crystal & symmetry & functional & result \\
\hline
β-SeO2 & Pmc21 & r²SCAN+rVV10 & volume of the unit cell (12 atoms) 167.2 Å³; volume per atom 13.93 Å³ \\
BeCN2 & #119 & DFT-r2SCAN & volume of the unit cell (Z = 2) 75.60 Å³ \\
CsCuBeS2 & #67 & DFT-r2SCAN & volume of the unit cell 449.4 Å³; number of formula units Z 4; volume per atom 22.47 Å³ \\
BaSr2Sn3O9 & #164 & DFT-PBE & volume of the unit cell 210.7 Å³; number of formula units Z 1 \\
K4Ca4BiAs3 & #107 & DFT-r2SCAN & volume of the unit cell 846.1 Å³; number of formula units Z 2; volume per atom 35.25 Å³ \\
Ba2HfZrO6 & #123 & SevenNet-l3i5 (machine-learned potential) & volume of the unit cell 151.3 Å³; number of formula units Z 1; volume per atom 15.13 Å³ \\
CeCu2Si & #63 & DFT-r2SCAN & volume of the unit cell 287.2 Å³; number of atoms in the cell 16; volume per atom 17.95 Å³ \\
Ni5CdO8 & #1 & PBE+U & volume of the unit cell (Z = 1) 151.3 Å³ \\